First-principles data

1. triclinic As1 Cu2 Mn1 O6 (P1): r2SCAN+U EFG tensor eigenvalue Vzz for Mn -1.20 ×10²¹ V/m², Mn-site field-gradient asymmetry parameter 0.97, abs(CQ) for Mn 9.55 MHz, highest-frequency Mn NQR line 2.54 MHz, EFG tensor eigenvalue Vzz for As 3.38 ×10²¹ V/m², As-site field-gradient asymmetry parameter 0.57
2. monoclinic Bi1 P2 Sc6 Se3 (C2/m): r²SCAN EFG tensor eigenvalue Vzz for Bi -5.83 ×10²¹ V/m², Bi-site field-gradient asymmetry parameter 0.31, abs(CQ) for Bi 59.5 MHz, highest-frequency Bi NQR line 9.84 MHz, EFG tensor eigenvalue Vzz for P -0.54 ×10²¹ V/m², P-site field-gradient asymmetry parameter 0.32
3. CsAg5Cl8 (P-1): r2SCAN+rVV10 EFG tensor eigenvalue Vzz for Cs 8.44 ×10²¹ V/m², Cs-site field-gradient asymmetry parameter 0.45, abs(CQ) for Cs 0.700 MHz, highest-frequency Cs NQR line 0.147 MHz
4. Li2TlRhF6 (C2/c): r²SCAN EFG tensor eigenvalue Vzz for Li 0.049 ×10²¹ V/m², Li-site field-gradient asymmetry parameter 0.44, abs(CQ) for Li 0.048 MHz, highest-frequency Li NQR line 0.025 MHz, EFG tensor eigenvalue Vzz for Tl -9.92 ×10²¹ V/m², Tl-site field-gradient asymmetry parameter 0.61
5. orthorhombic FrZnCmSe₃ (Cmcm): r2SCAN+rVV10 EFG tensor eigenvalue Vzz for Fr 13.3 ×10²¹ V/m², Fr-site field-gradient asymmetry parameter 0.58, EFG tensor eigenvalue Vzz for Zn -4.14 ×10²¹ V/m², Zn-site field-gradient asymmetry parameter 0.15, abs(CQ) for Zn 12.2 MHz, highest-frequency Zn NQR line 3.65 MHz
6. monoclinic La2 O5 Te1 (P2₁/c): r²SCAN EFG tensor eigenvalue Vzz for Te -39.9 ×10²¹ V/m², Te-site field-gradient asymmetry parameter 0.22
7. cubic At8 Li6 V1 (Fm3̄m): r2SCAN+rVV10 EFG tensor eigenvalue Vzz for Li 0.00 ×10²¹ V/m², EFG tensor eigenvalue Vzz for V 0.00 ×10²¹ V/m²
8. rhombohedral Ag3 Ga2 Zn8 (R3̄m): r²SCAN EFG tensor eigenvalue Vzz for Ga -8.65 ×10²¹ V/m², Ga-site field-gradient asymmetry parameter 0.00, abs(CQ) for Ga 35.8 MHz, highest-frequency Ga NQR line 17.9 MHz
9. monoclinic Fr2 I8 Pb3 (C2/m): r2SCAN+rVV10 EFG tensor eigenvalue Vzz for Fr -13.5 ×10²¹ V/m², Fr-site field-gradient asymmetry parameter 0.18
10. tetragonal Ga2 Nb1 Rh3 (P4/mmm): r²SCAN EFG tensor eigenvalue Vzz for Nb -0.13 ×10²¹ V/m², Nb-site field-gradient asymmetry parameter 0.00, abs(CQ) for Nb 0.984 MHz, highest-frequency Nb NQR line 0.164 MHz, EFG tensor eigenvalue Vzz for Ga -1.52 ×10²¹ V/m², Ga-site field-gradient asymmetry parameter 0.00
11. tetragonal Ag5 Ga2 Sr2 (P4/mmm): r²SCAN EFG tensor eigenvalue Vzz for Ga 3.87 ×10²¹ V/m², Ga-site field-gradient asymmetry parameter 0.00, abs(CQ) for Ga 16.0 MHz, highest-frequency Ga NQR line 8.01 MHz
12. Ag4Zn (I4/m): r²SCAN EFG tensor eigenvalue Vzz for Ag 1.08 ×10²¹ V/m², Ag-site field-gradient asymmetry parameter 0.82, EFG tensor eigenvalue Vzz for Zn 0.28 ×10²¹ V/m², Zn-site field-gradient asymmetry parameter 0.00, abs(CQ) for Zn 0.823 MHz, highest-frequency Zn NQR line 0.247 MHz